With r2SCAN shifted to the HSE06 gap, we obtain for RbIn(CO3)2 (R-3) a long-wavelength index of refraction of 1.61, an optical permittivity ε_opt of 2.59, a refractive index at 589 nm of 1.62, a double refraction at long wavelengths of 0.158, a birefringence at a wavelength of 589 nm of 0.167 and an Abbe coefficient of 56.
With r2SCAN+rVV10 and r2SCAN, we obtain for W3Te4Se2 (P-6m2) an average LO phonon energy of 26 meV.
With r2SCAN, we obtain for Y4Fe3Ga16 (P4/mmm) a total magnetic moment per atom of 0.00 μB/atom.
Calculations on C6H12N3OP (R3m) (pressurized to 2 GPa) with HSE06+BSE yield a lowest direct exciton binding energy of 1.276 eV, an optical gap (lowest bright exciton) of 4.981 eV and a 589 nm refractive index with excitonic contributions included of 1.803.
With r2SCAN, we obtain for Al2Ag3Sc (P6_3/mmc) a N(EF) of 0.36 per eV per atom.
Calculations on the XPS Sn 3d signal of stannite silver zinc tin sulfide (reference: white tin, in space group 141) with r2SCAN yield a core-level binding energy referenced to the VBM of 486.15 eV, a ΔBE of 1.25 eV, an initial-state contribution to the core-level shift of 0.35 eV and a screening correction to the initial-state core-level shift of 0.90 eV.
Calculations on an O-site vacancy (V_{O}) in Sr4Ba3O7 (Immm) (4j site at (0.5, 0, 0.07)) with r2SCAN with HSE06 band edges (remark: further charges may be stable) yield an unpaired-electron count n_unp at a net charge of +2 of 0.00, an unpaired-electron count n_unp at a net charge of +1 of 1 and an unpaired-electron count n_unp at a net charge of 0 of 0.00.
Calculations on CrTiAs2 (P-3m1) with r2SCAN yield a bulk resistivity times mean free path along the axis where the product is largest of 43.8 ×10⁻¹⁶ Ω m².